r2SCAN gives Li3MnCr2Se6 (space group C2/m) a partial DOS of Mn 3d states at E$_{F}$ per eV and Mn atom of 0.90, a partial DOS of Cr 3d states at E$_{F}$ per eV and Cr atom of 0.18 and a partial DOS of Se 4p states at E$_{F}$ per eV and Se atom of 0.42.